Simulation summary

zircon-type ZrSiO4, (V(O)–La(Zr)) defect complex | DFT-HSE06 | metastable ε(+1/0) − E_v 3.97 eV | metastable E_c − ε(+1/0) 2.48 eV | metastable ε(0/−1) − E_v 3.41 eV | metastable E_c − ε(0/−1) 3.04 eV
monoclinic Ga2O3, (S(O)–Fe(Ga)) defect complex | DFT-r2SCAN (remark: Fe_Ga–S_O(+4) may not be converged) | metastable ε(+4/+3) − E_v 0.35 eV
β-Si3N4 (P6_3/m, #176), V(N) | DFT-HSE06 | metastable ε(+3/+2) − E_v 1.06 eV | metastable E_c − ε(+3/+2) 4.71 eV | metastable ε(+2/+1) − E_v 0.05 eV | metastable E_c − ε(+2/+1) 5.73 eV
ordered Hf0.5Zr0.5O2 (Pc, #7), (H(i)–Mg(Hf)) defect complex, long-range-ordered alloy | DFT-r2SCAN | metastable ε(0/−1) − E_v 0.19 eV | metastable ε(−2/−3) − E_v 2.50 eV
A-type La2O3, V(La) | DFT-r2SCAN | metastable ε(−2/−3) − E_v 0.39 eV
GaP, (S(P)–N(P)) defect complex | DFT-r2SCAN | metastable ε(+1/0) − E_v 1.60 eV
monoclinic HfO2 (P21/c), Al on Hf's site next to N on O's site | DFT-HSE06 | metastable ε(+2/+1) − E_v 2.63 eV | metastable E_c − ε(+2/+1) 3.06 eV | metastable ε(+1/0) − E_v 2.33 eV | metastable E_c − ε(+1/0) 3.36 eV | metastable ε(0/−1) − E_v 2.36 eV | metastable E_c − ε(0/−1) 3.32 eV
sinoite (Si2N2O), (O(N)–F(O)) defect complex | DFT-r2SCAN | metastable ε(+2/+1) − E_v 3.06 eV | metastable ε(+1/0) − E_v 0.69 eV | metastable ε(0/−1) − E_v 5.09 eV | metastable ε(−1/−2) − E_v 4.31 eV
4H-SiC (P63mc), Si on C's site next to interstitial C | DFT-HSE06 (remark: Si_C–C_i(+2) has rearranged away from the named sites) | metastable ε(+3/+2) − E_v 0.86 eV | metastable E_c − ε(+3/+2) 2.28 eV | metastable ε(+2/+1) − E_v 2.66 eV | metastable E_c − ε(+2/+1) 0.48 eV